Calculated properties

We ran r2SCAN+U on BaFe$_2$(P$_2$O$_7$)F$_2$ (Pmmn) and found that its highest lattice vibrational frequency is 1207 1/cm, its highest longitudinal-optic mode frequency at the Brillouin zone centre is 1203 1/cm, its phonon band centre is 421 1/cm, its Debye temperature θ$_D$ from the average phonon frequency is 807 K, its largest phonon band gap is 182 1/cm and its E$_{ZPE}$ is 78.2 meV atom⁻¹.

When ordered Pd$_4$Te$_{0.5}$Se$_{0.5}$ (C2) (-1% biaxial strain in the (001) plane) is calculated with PET-MAD-S 1.6 (machine-learned potential), the E$_{strained}$ − E$_{unstrained}$ is 1.084 meV atom⁻¹ and the mean biaxial stress (tension positive) is -1.111 GPa.

When Cu2ZnSnS4 (I-42m) is calculated with HSE06 + SOC, the undoped Seebeck coefficient at 600 K is -559 uV/K and the undoped Seebeck coefficient at 900 K is -335 uV/K.

We ran r²SCAN on Chevrel-phase PbMo$_6$Se$_8$ and found that its mean net atomic charge of Pb from Bader analysis is 1.08 e, its mean net atomic charge of Mo from Bader analysis is 0.85 e and its mean net atomic charge of Se from Bader analysis is -0.77 e.

We ran r2SCAN+U+rVV10 on FeCrO$_2$Cl$_2$ (Pmm2) and found that its cell volume per atom is 16 Å3/atom.

When the SrO$_2$(100) surface (Pnma) (outermost layer SrO$_2$, subsurface SrO$_2$) is calculated with r²SCAN, the shift of the outer Sr atoms toward the vacuum, relative to the slab midplane is -0.32 Å.

When FePd6Bi (P4/mmm) is calculated with r²SCAN, the relative change in magnetic moment per unit volumetric strain, (dM/M)/(dV/V) is 0.18 and the bulk modulus −V(∂P/∂V) is 159 GPa.

When Hg(HF)$_2$(AsF$_6$)$_2$ (P-1) is calculated with r2SCAN+rVV10, the minimum hydrogen–fluorine bond distance d$_{min}$ is 0.96 Å, the minimum arsenic–fluorine bond distance d$_{min}$ is 1.70 Å and the minimum mercury–fluorine bond distance d$_{min}$ is 2.28 Å.

We ran HSE06 + SOC on holes in the valence band of ordered ZnSn$_{0.5}$Si$_{0.5}$As$_2$ (I-42m) and found that its (S²σ/τ)_max at room temperature subject to abs(S) ≥ 100 μV/K is 6.9 ×10¹⁰ W/(m K² s) and its (S²σ/τ)_max at T = 600 K subject to abs(S) ≥ 100 μV/K is 29 ×10¹⁰ W/(m K² s).

We ran r²SCAN on CaGe(BO$_3$)$_2$ (C2/c) and found that its G is 66.7 GPa, its Young's modulus of elasticity is 172 GPa, its Poisson's ratio σ is 0.29, its crystallographic density D$_x$ is 3.76 g cm⁻³, its bulk modulus −V(∂P/∂V) is 124 GPa and its Ranganathan–Ostoja-Starzewski anisotropy index is 1.6.

We ran r2SCAN+rVV10 on I4/mmm TiGa3(112) on R-3m Sb2Te3(0001) (remark: this method failed a lab check: work of separation) and found that its ideal work of separation is 0.78 J/m².

When Pd2AuSn2 (P3m1) is calculated with r²SCAN, the bulk resistivity at room temperature is 29 μΩ-cm.

When TlSbO2 (I-4) is calculated with Meep, on r2SCAN with the gap of HSE06, the wire-grid polarizer extinction ratio at 248 nm is 40.8 dB and the WGP transmittance at 248 nm is 43 %.

When a neutral N vacancy in Mo6ZnGa3N2 (R32) (N-rich) is calculated with r²SCAN, the energy of formation is 0.8 eV.

When a HfS$_2$(0001)/Ge(111) junction is calculated with r2SCAN+rVV10, the ideal work of separation is 0.56 J/m², the minimum atom–atom distance between film and substrate is 2.62 Å and the dipole potential step across the interface is 0.61 eV.

When MnAu6In (P4/mmm) is calculated with r²SCAN, the electronic DOS at the Fermi energy is 0.35 per eV per atom.

When MnHfF$_6$ (C2/m) is calculated with r2SCAN+U+rVV10, the m*$_e$ (∥ layers) is 0.62 m0, the density of states effective mass for electrons is 0.42 m0, the effective DOS N$_c$ (T = 300 K) is 6.8e+18 cm⁻³, the splitting between the lowest CB and the next like-spin CB is 0.97 eV, the ΔE from CBM to opposite-spin CBM is 0.30 eV and the effective mass of holes is 2.2 m0.

When Cs$_2$SiSe$_4$ (C2/m) is calculated with r2SCAN+rVV10, the elastic stiffness C11 is 34.8 GPa, the elastic stiffness C12 is 7.8 GPa, the elastic stiffness C13 is 12.0 GPa, the elastic stiffness C22 is 32.7 GPa, the elastic stiffness C23 is 6.4 GPa and the elastic stiffness C33 is 30.8 GPa.

When Li$_2$PbI$_4$ (C2/m) is calculated with AM05 (remark: doubtful), the mean electronic dielectric constant ε$_∞$ is 4.389 and the mean long-wavelength refractive index is 2.095.

When CuFeCr4Se4S4 (F-43m) (at 600 K) is calculated with r²SCAN, the 50% thermal conductivity accumulation frequency at 100 nm grain size is 59 1/cm and the 90% thermal conductivity accumulation frequency at 100 nm grain size is 117 1/cm.

When Sc$_3$MnGa$_2$ (Cmmm) is calculated with r²SCAN, the V$_{zz}$ at the Mn nucleus is -2.65 ×10²¹ V/m², the electric field gradient asymmetry η at the manganese nucleus is 0.57, the magnitude of the Mn quadrupole coupling constant is 21.1 MHz, the highest nuclear quadrupole resonance frequency of manganese is 6.00 MHz, the V$_{zz}$ at the Ga nucleus is 1.35 ×10²¹ V/m² and the electric field gradient asymmetry η at the gallium nucleus is 0.43.

We ran r²SCAN on KMoO$_3$(IO$_3$) (P2$_1$/c) and found that its O 2p PDOS per atom integrated over occupied states is 4.8 and its normalized first moment of the occupied O 2p projected density of states about the VBM is -2.01 eV.

When YScCu$_2$Si$_2$ (Imm2) is calculated with PET-OMat-S (machine-learned potential), the cell volume per atom is 17 Å3/atom.

When BaYCuO$_3$ (P2$_1$/c) is calculated with r²SCAN, the magnetic moment per atom is 0.0 μB/atom.